First-principles data

AsSbSeTe<sub>2</sub> in Imm2 by DFT-PBEsol -> volume of the conventional unit cell (Z = 4) 533.0 Å³
intermetallic ScInCdAl in Pmmm by PET-MAD-S 1.6 (machine-learned potential) -> volume of the conventional unit cell (Z = 1) 81.38 Å³
intermetallic Cs<sub>2</sub>SrAu<sub>2</sub>Bi<sub>2</sub> in I4<sub>1</sub>/amd by r²SCAN+rVV10 -> volume of the conventional unit cell 1087 Å³, number of atoms in the cell 28
MgBe<sub>2</sub>Se<sub>3</sub> (magnesium beryllium selenide) in Cmc2<sub>1</sub> by DFT-HSE06 -> volume of the conventional unit cell (Z = 4) 474.0 Å³, volume per atom 19.75 Å³
TmSb (thulium antimonide) in Fm-3m by DFT-r2SCAN -> volume of the conventional unit cell (Z = 4) 239.2 Å³
C<sub>2</sub>OZr<sub>3</sub> in C2/m by DFT-r2SCAN -> volume of the conventional unit cell 306.7 Å³, number of atoms in the cell 24
Na<sub>2</sub>CaZn<sub>3</sub>As<sub>4</sub> (sodium calcium zinc arsenide) in Cm by r²SCAN+rVV10 -> volume of the conventional unit cell (Z = 2) 401.0 Å³
KMgP (potassium magnesium phosphide) in P4/nmm by SCAN+rVV10 -> volume of the conventional unit cell (Z = 2) 146.9 Å³
BaCaAuSb (barium calcium gold antimonide) in F-43m by WC -> volume of the conventional unit cell 475.8 Å³, number of formula units Z 4, volume per atom 29.74 Å³
Mn<sub>9</sub>Co<sub>2</sub>ZnO<sub>16</sub> (manganese cobalt zinc oxide) in C2 by PBE+U -> volume of the conventional unit cell 639.0 Å³, number of formula units Z 2
epsilon-NTi<sub>2</sub> by PET-OMAD-S (machine-learned potential) -> volume of the conventional unit cell 72.11 Å³, number of formula units Z 2
Ca<sub>2</sub>FN in P-3m1 by DFT-r2SCAN -> volume of the conventional unit cell (4 atoms) 62.76 Å³
ordered GaSb<sub>0.25</sub>P<sub>0.75</sub> in P-43m by DFT-PBE -> volume of the conventional unit cell 186.3 Å³, number of atoms in the cell 8
Y2TeSe2 in Pnma by rev-vdW-DF2 -> volume of the conventional unit cell 518.8 Å³, number of atoms in the cell 20
ScNpO3 in Pnma by r²SCAN+U -> volume of the conventional unit cell 260.8 Å³, number of formula units Z 4
intermetallic Ta<sub>4</sub>NbAu in Amm2 by DFT-PBEsol -> volume of the conventional unit cell 208.4 Å³, number of atoms in the cell 12
rhombohedral AgBiSe<sub>2</sub> in R-3m by vdW-DF-cx -> volume of the conventional unit cell (hexagonal axes) 295.3 Å³, number of atoms in the cell 12, volume per atom 24.61 Å³
Mn3SO6 in R3 by DFT-PBEsol -> volume of the conventional unit cell (hexagonal axes) 296.2 Å³, number of atoms in the cell 30
Ga<sub>3</sub>In<sub>2</sub>Sb<sub>5</sub> (gallium indium antimonide) in R3m by DFT-PBEsol -> volume of the conventional unit cell (hexagonal axes) 929.0 Å³, number of formula units Z 3, volume per atom 30.97 Å³
intermetallic VMnZn<sub>6</sub> in P4/mmm by MACE-MPA-0 (machine-learned potential) -> volume of the conventional unit cell 113.3 Å³, number of formula units Z 1
SiO2 in I41/amd by SOGGA11 -> volume of the conventional unit cell 103.2 Å³, number of formula units Z 4
Na<sub>2</sub>CuP (sodium copper phosphide) in Cmcm by r²SCAN+rVV10 -> volume of the conventional unit cell (16 atoms) 305.8 Å³
ordered CSi<sub>1.5</sub>Ge<sub>2.5</sub> in R3m by DFT-PBEsol -> volume of the conventional unit cell (hexagonal axes, 30 atoms) 524.2 Å³
intermetallic Nb<sub>3</sub>V<sub>2</sub>Mn<sub>7</sub> in R3m by DFT-r2SCAN -> volume of the conventional unit cell (hexagonal axes) 501.1 Å³, number of atoms in the cell 36